Calculated properties

Formula & Space group & Case & Theory & Result \\
\hline
Ti₃Al(0001) [P6₃/mmc] on PtSn(101̄0) [P6₃/mmc] & - & - & r²SCAN+rVV10 & work of separation 2.85 J/m²; d_min (film–substrate) 2.48 Å; contact potential difference (CPD) -0.14 eV \\
trigonal AgCuF₆Ge & P3̄1c, trigonal & - & DFT (r2SCAN) & electronic density of states at the Fermi level N(E_F) 0.098 per eV per atom \\
monoclinic Fr₂O₆Pb₃ & C2/m, monoclinic & - & hybrid DFT (HSE06) & theoretical minimum direct energy gap 2.12 eV; theoretical band gap with SOC 1.83 eV; theoretical SOC-corrected minimum direct gap 2.11 eV \\
triclinic ordered Si₀.₅Ge₀.₅O₂ & P1, triclinic & +1% biaxial strain in the (100) plane, other dimensions held & DFT (r2SCAN) & strain-induced change in total energy 0.734 meV atom⁻¹; average in-plane stress (σ_xx + σ_yy)/2 (tensile > 0) 0.847 GPa \\